Computed values

Al<sub>2</sub>La<sub>8</sub>Ru [C2/m] by r²SCAN => resistivity times mean free path along worst axis 33.4 ×10⁻¹⁶ Ω m²
La2Cu4Zn3Ga [P-4m2] by r²SCAN => resistivity times mean free path along worst axis 25.7 ×10⁻¹⁶ Ω m²
In<sub>5</sub>RhY<sub>3</sub> [P-62m] by r²SCAN => resistivity times mean free path along worst axis 30.3 ×10⁻¹⁶ Ω m²
MoVZr [Imma] by r²SCAN => resistivity times mean free path along worst axis 14.4 ×10⁻¹⁶ Ω m²
Al<sub>8</sub>PdTi<sub>2</sub> [P4/mmm] by r²SCAN => resistivity times mean free path along worst axis 24.7 ×10⁻¹⁶ Ω m²
NiSc6Se5 [C2/m] by r²SCAN => resistivity times mean free path along worst axis 85.6 ×10⁻¹⁶ Ω m²
FeNi<sub>6</sub>Pd<sub>2</sub> [C2/m] by r²SCAN => resistivity times mean free path along worst axis 10.4 ×10⁻¹⁶ Ω m², spin polarisation of current 54 %
Ca2Ag2Sn3 [Cmcm] by r²SCAN => resistivity times mean free path along worst axis 45.7 ×10⁻¹⁶ Ω m²